## MgHgGe2As4 (space group I-4)
optB88-vdW results
conventional cell volume: 423.6 Å³
number of formula units Z: 2

## ordered Sn0.5Si0.5O2 (space group I4_1/amd, tetragonal)
r2SCAN+rVV10 results
conventional cell volume: 252.2 Å³
number of atoms in the cell: 24

## TlNpSnCl6 (space group P-31c)
r2SCAN+U results
conventional cell volume (Z = 2): 622.8 Å³

## Pt5Au intermetallic (space group Cmmm, orthorhombic)
EAM (force field) results
conventional cell volume (Z = 2): 184.3 Å³
volume per atom: 15.36 Å³

## CoAl4 intermetallic (space group Cmmm, orthorhombic)
DFT (r2SCAN) results
conventional cell volume (10 atoms): 149.3 Å³
volume per atom: 14.93 Å³

## scandium aluminum nitride ScAl3N4 (space group Pm, monoclinic)
DFT (PBEsol) results
conventional cell volume: 90.53 Å³
number of formula units Z: 1

## Ti2Cu3Ga intermetallic (space group Cmmm, orthorhombic)
hybrid DFT (HSE06) results
remark: doubtful
conventional cell volume (Z = 2): 171.2 Å³

## YCu4Al2 intermetallic (space group I4/mmm, tetragonal)
GAM results
conventional cell volume (14 atoms): 215.6 Å³
volume per atom: 15.40 Å³

## MnNiRhSn intermetallic (space group F-43m, cubic)
DFT (r2SCAN) results
conventional cell volume (Z = 4): 234.4 Å³

## AcCuGa6 intermetallic (space group P4/mmm, tetragonal)
DFT (r2SCAN) results
conventional cell volume (Z = 1): 153.7 Å³
volume per atom: 19.21 Å³

## delafossite InAgO2 (space group R-3m, rhombohedral)
DFT (PBEsol) results
conventional cell volume (hexagonal axes): 175.7 Å³
number of formula units Z: 3

## silver copper sulfide Ag4CuS2 (space group R-3m, rhombohedral)
DFT (r2SCAN) results
conventional cell volume (hexagonal axes): 383.4 Å³
number of atoms in the cell: 21

## tantalum silicide Ta2Si (space group P-3m1, trigonal)
rVV10 results
conventional cell volume (3 atoms): 54.13 Å³
volume per atom: 18.04 Å³

## TaNb2Mo3 intermetallic (space group P4/mmm, tetragonal)
DFT (r2SCAN) results
conventional cell volume: 99.92 Å³
number of formula units Z: 1

## In4SbP3 (space group Pm-3m, cubic)
DFT (PBEsol) results
conventional cell volume: 178.4 Å³
number of formula units Z: 1
volume per atom: 22.30 Å³

## calcium platinum silicide Ca2PtSi2 (space group C2/m, monoclinic)
DFT (r2SCAN) results
conventional cell volume (Z = 4): 416.8 Å³

## HfSbTe (space group Immm)
DFT (r2SCAN) results
conventional cell volume (Z = 4): 304.6 Å³

## LaScNi2Ga2 intermetallic (space group P-3m1, trigonal)
hybrid DFT (HSE06) results
conventional cell volume (Z = 1): 110.4 Å³
volume per atom: 18.41 Å³

## rutile-type ZnF2
DFT (PBEsol) results
conventional cell volume: 69.67 Å³
number of atoms in the cell: 6

## Fe3Co4 intermetallic (space group I4/mmm, tetragonal)
DFT (PBEsol) results
conventional cell volume: 152.4 Å³
number of atoms in the cell: 14

## LaIr3 intermetallic (space group R-3m, rhombohedral)
optB86b-vdW results
conventional cell volume (hexagonal axes): 664.9 Å³
number of atoms in the cell: 36

## MoTa2 intermetallic (space group P-3m1, trigonal)
DFT (PBE) results
conventional cell volume (3 atoms): 52.15 Å³

## La5Se4S (space group I4/mmm, tetragonal)
PET-OMat-S (machine-learned potential) results
conventional cell volume: 556.5 Å³
number of formula units Z: 2

## PtAuAl4 intermetallic (space group R-3m, rhombohedral)
DFT (r2SCAN) results
conventional cell volume (hexagonal axes): 317.7 Å³
number of formula units Z: 3
volume per atom: 17.65 Å³

## double perovskite TaYSr2O6
DFT (r2SCAN) results
conventional cell volume (20 atoms): 282.8 Å³

## AsTe (space group Fm-3m)
PET-OMat-S (machine-learned potential) results
conventional cell volume: 208.2 Å³
number of atoms in the cell: 8

## lanthanum silver telluride LaAgTe2 (space group P2_12_12_1, orthorhombic)
HISS results
conventional cell volume (16 atoms): 533.1 Å³

## Be3HgSe3Te (space group P3m1, trigonal)
DFT (r2SCAN) results
conventional cell volume (8 atoms): 174.2 Å³

## CaAl2 intermetallic (space group I4/mmm, tetragonal)
DFT (PBEsol) results
conventional cell volume: 129.9 Å³
number of atoms in the cell: 6

## lithium lutetium magnesium oxide Li5Lu5Mg2O12 (space group F222, orthorhombic)
r2SCANh results
conventional cell volume (96 atoms): 1075 Å³

## ordered Ba1.5Sr1.5Ag2Te7 (space group P-3, trigonal)
r2SCAN+rVV10 results
conventional cell volume (48 atoms): 1601 Å³

## Pd2CuSn intermetallic (space group Pmmn, orthorhombic)
DFT (r2SCAN) results
conventional cell volume: 123.2 Å³
number of formula units Z: 2
volume per atom: 15.40 Å³